| Crystal | Symmetry | Method | Result |
|---|---|---|---|
| BaScGeH | P-6m2, No. 187 | PET-MAD-S 1.6 (machine-learned potential) | G_VRH 31.35 GPa; Young's modulus (Voigt–Reuss–Hill average) 77.38 GPa; Poisson's ratio (Hill) 0.234; aggregate compressional wave velocity V_P 4.415 km/s; shear sound speed (polycrystalline) 2.601 km/s; elastic-constant Debye temperature T_D 302.1 K |
| SrCaF4 | P4/mmm, No. 123 | r2SCAN | G_VRH 38.48 GPa; Young's modulus (Voigt–Reuss–Hill average) 99.67 GPa; elastic constant C11 129.8 GPa; elastic constant C12 61.67 GPa; elastic constant C13 49.01 GPa; elastic constant C33 150.8 GPa |